Task: estimate the r2SCAN+rVV10 result for a (010)-oriented Tl<sub>4</sub>S<sub>3</sub> surface [P2<sub>1</sub>/c] (terminated by half a plane of Tl, with S beneath).
Answer: specific surface energy 0.4 J/m²

Q: What does r2SCAN meta-GGA give for cubic Laves phase Co<sub>2</sub>Yb (+3% equibiaxial strain in (001), other strain components zero) (remark: without LO-TO splitting)?
A: The highest phonon wavenumber at q = 0 (without LO–TO splitting) is 220 cm^-1.

Task: estimate the r2SCAN meta-GGA result for RhMg<sub>2</sub> [I4/mmm].
Answer: ΔH<sub>f</sub> -0.4 eV per atom

Task: estimate the r2SCAN meta-GGA result for Rh<sub>4</sub>MgSc<sub>2</sub>Y [R-3m].
Answer: reflectance at 450 nm 35 %, reflectance at 550 nm 47 %, reflectance at 633 nm 58 % and reflectance at 650 nm 60 %

Task: estimate the r2SCAN meta-GGA result for MgSeO<sub>3</sub> [Pnma].
Answer: bulk modulus B<sub>0</sub> 80 GPa

Q: What does vdW-DF2 give for CdZn5Se6 [R3m]?
A: The ΔH<sub>f</sub> is -0.7 eV per atom.

Q: What does r2SCAN with HSE06 band edges give for the ZrAl<sub>3</sub>–AlSb(001) interface (remark: this method failed its lab check)?
A: The electron Schottky barrier is 0.93 eV and the hole Schottky barrier is 0.64 eV.

Q: What does r2SCAN meta-GGA give for Ge3Se4 [C2/m] (remark: metallic, and in good metals electrons carry most of the heat)?
A: The B/G is 2.18, the longitudinal sound velocity is 3.87 km s⁻¹, the transverse speed of sound is 2.07 km s⁻¹, the average acoustic velocity is 2.31 km s⁻¹, the θ<sub>D</sub> is 242 K and the minimal lattice thermal conductivity (k<sub>min</sub>) is 0.55 W/m·K.